At the r2SCAN+rVV10 level, C7H6BFO3 (P-1) shows an EFG tensor eigenvalue Vzz for B of 2.95 ×10²¹ V/m², a quadrupole asymmetry parameter for boron of 0.21, a magnitude of the B quadrupole coupling constant of 2.89 MHz, a highest zero-field quadrupole resonance frequency of the B nuclei of 1.46 MHz, an EFG tensor eigenvalue Vzz for F of 27.2 ×10²¹ V/m² and a quadrupole asymmetry parameter for fluorine of 0.20.
According to r2SCAN+rVV10, Sb4As2Se3 (C2/m, no. 12) has an EFG tensor eigenvalue Vzz for As of -5.02 ×10²¹ V/m², a quadrupole asymmetry parameter for arsenic of 0.11, a magnitude of the As quadrupole coupling constant of 37.8 MHz and a highest zero-field quadrupole resonance frequency of the As nuclei of 18.9 MHz.